Calculated properties

[rMS-RPBEl] monoclinic Cu3AsS4 (Pc) (remark: doubtful: it includes the strain energy of another functional's geometry): total energy with respect to the Pmn21-ordered phase = 64.94 meV per atom